r2SCAN+rVV10 gives indium monosulfide (space group R3̄m) a unit cell volume (hexagonal axes, Z = 6) of 317.3 Å³. DFT-r2SCAN predicts that Zr4InAl (space group C2/m) has a conventional cell volume of 259.6 Å³, a number of formula units Z of 2 and a volume per atom of 21.63 Å³. MACE-MPA-0 (machine-learned potential) predicts that Fe₅CoNi (space group R3m) has a cell volume V (hexagonal axes) of 244.6 Å³ and a number of formula units Z of 3. r2SCAN+rVV10 gives Sc₄SBr₆ (space group Pbam) a volume of the conventional unit cell of 596.0 Å³, a number of atoms in the cell of 22 and a volume per atom of 27.09 Å³. DFT-r2SCAN predicts that In3GaP2As2 (space group P-4m2) has a unit cell volume of 409.9 Å³ and a number of formula units Z of 2. r2SCAN+SOC gives HfNiSi₂ (space group P4/nmm) a unit cell volume of 117.9 Å³ and a number of atoms in the cell of 8. DFT-PBEsol predicts that CsCoS2 (space group Immm) has a cell volume V of 412.3 Å³ and a number of formula units Z of 4. PBE+U predicts that Co4InAlO7 (space group P63/mmc) has a unit cell volume of 309.9 Å³ and a number of atoms in the cell of 26. HSE06+D3 predicts that LaV₂Al₂₀ (space group Fd3̄m) has a unit-cell volume of 2904 Å³, a number of atoms in the cell of 184 and a volume per atom of 15.78 Å³. DFT-HSE06 gives Hg2SnGeP4 (space group I-4) a unit cell volume of 381.2 Å³, a number of formula units Z of 2 and a volume per atom of 23.83 Å³. DFT-HSE06 predicts that RuPdGa₂ (space group Fm3̄m) has a cell volume V (Z = 4) of 221.4 Å³. rVV10 predicts that Hf₂TaS₃Te₃ (space group Cm) has a cell volume V of 476.6 Å³ and a number of formula units Z of 2. DFT-r2SCAN predicts that TiPtHg (space group P4/nmm) has a cell volume V of 106.7 Å³ and a number of atoms in the cell of 6. GFN1-xTB (tight binding) predicts that boron nitride (space group Fmm2) has a conventional cell volume (8 atoms) of 74.28 Å³ and a volume per atom of 9.285 Å³. DFT-HSE06 predicts that NaLiZnS₂ (space group P3m1) has a unit cell volume (Z = 1) of 92.16 Å³. PET-OMat-S (machine-learned potential) predicts that NaEuZn2 (space group P4/mmm) has a unit cell volume (4 atoms) of 101.5 Å³ and a volume per atom of 25.37 Å³. PET-MAD-S 1.6 (machine-learned potential) gives Cs₂SrSn₂Se₄ (space group C2/m) a conventional cell volume of 638.2 Å³ and a number of atoms in the cell of 18. PET-OMat-S (machine-learned potential) predicts that Ag₂CeAs₂ (space group P3̄m1) has a unit cell volume of 111.3 Å³ and a number of formula units Z of 1. PET-OMat-S (machine-learned potential) predicts that AgCuAl₂ (space group P4/mmm) has a volume of the unit cell (Z = 1) of 60.66 Å³. MACE-MPA-0 (machine-learned potential) gives AuCuO (space group Cmme) (remark: doubtful: it relaxed to a cell whose proportions differ from the given one's by over 8%) a cell volume of 184.9 Å³ and a number of formula units Z of 4. PET-MAD-S 1.6 (machine-learned potential) predicts that Ga3Al5N8 (space group P3m1) has a unit cell volume (16 atoms) of 172.5 Å³. PBE+D4 predicts that Cu2NI (space group C2) has a unit-cell volume of 159.5 Å³, a number of formula units Z of 2 and a volume per atom of 19.93 Å³. DFT-r2SCAN gives Hg₂SnGeAs₄ (space group I4̄) a unit-cell volume (16 atoms) of 431.1 Å³. r2SCAN+rVV10 predicts that PdPt3S4 (space group Fmmm) has a cell volume (32 atoms) of 593.1 Å³. r2SCAN+rVV10 gives BaCaNCl (space group R3m) a volume of the unit cell (hexagonal axes, Z = 3) of 270.6 Å³ and a volume per atom of 22.55 Å³. SevenNet-0 (machine-learned potential) gives BaIrGa₂ (space group R3̄m) a unit-cell volume (hexagonal axes, 12 atoms) of 285.8 Å³. MACE-MPA-0 (machine-learned potential) predicts that tetragonal WSi2 (space group I4/mmm) has a unit cell volume (6 atoms) of 81.07 Å³. SevenNet-0 (machine-learned potential) gives GeSi₂N₄ (space group P2₁/m) a unit-cell volume of 157.6 Å³, a number of formula units Z of 2 and a volume per atom of 11.26 Å³. DFT-HSE06 predicts that CuCd₂InS₄ (space group I4̄2m) has a unit cell volume of 375.7 Å³ and a number of formula units Z of 2. DFT-PBEsol predicts that Cu₂AlGaO₄ (space group P3̄m1) has a unit-cell volume of 83.10 Å³ and a number of atoms in the cell of 8. DFT-r2SCAN gives Pd₂Al (space group Pnma) a unit cell volume (Z = 4) of 172.1 Å³. DFT-PBEsol predicts that PTaO₄ (space group Cmmm) has a unit cell volume (12 atoms) of 113.9 Å³ and a volume per atom of 9.492 Å³.